MgCdO2 (R3m), Li on Mg's site
functional: DD-RSH-CAM
remark: further charges may be stable
transition level above valence band (0/-1): 1.77 eV
transition level below conduction band (0/-1): 1.68 eV

CdInAsS (No. 160), Sn-on-In substitution
functional: r2SCAN+rVV10 with HSE06 band edges
transition level above valence band (+1/0): 0.91 eV
transition level below conduction band (+1/0): 0.01 eV